Calculations on zircon-type DyVO₄ with DFT-PBEsol yield an average surface energy of the equilibrium crystal shape of 0.71 J m-2, a percentage area of the main crystallographic form in the equilibrium habit of 67 %, a flatness of the Wulff construction of 1, a degree of elongation of the equilibrium particle shape of 1.84, a sphericity of the Wulff shape of 0.83 and a nanoparticle formation energy (size 5 nm) of -3.019 eV per atom.